Formula; Space group; System; Functional; Isomer shift (IS) at the Np site relative to NpAl2 [mm/s]
TlNpTaO6; Imma, orthorhombic; 237Np Mössbauer spectroscopy; r2SCAN; -63
Li3Bi2NpSe6; C2/m, monoclinic; 237Np Mössbauer spectroscopy; r2SCAN; 23
Cs3Li2NpBr9; P-3m1, trigonal; 237Np Mössbauer spectroscopy; r2SCAN; -2
Na3YNp2S6; C2/m, monoclinic; 237Np Mössbauer spectroscopy; r2SCAN; 22
NpBr3; Cmcm, orthorhombic; 237Np Mössbauer spectroscopy; r2SCAN+rVV10; 31
CeCu2NpO2S2; P4mm, tetragonal; 237Np Mössbauer spectroscopy; r2SCAN; 25
K4NpPu3S8; R-3m; 237Np Mössbauer spectrum; r2SCAN+rVV10; 21
RbInNpCl6; P4_2nm, tetragonal; 237Np Mössbauer spectroscopy; r2SCAN; -4